Computed values

Calculations on TiVB4 [#119] with DFT-r2SCAN yield a net moment of 0.00 μB/formula unit.
Calculations on TlSbO2 [#15] with r2SCAN+rVV10 yield a net moment of 0.00 μB/formula unit.
With DFT-PBEsol, we obtain for Zr4CoRh5Sn4 [#6] (remark: another spin order may be lower) a net moment of 1.56 μB/formula unit.
With r2SCAN+rVV10, we obtain for Mg3W3Si4O10S6F2 [#8] a net moment of 0.00 μB/formula unit.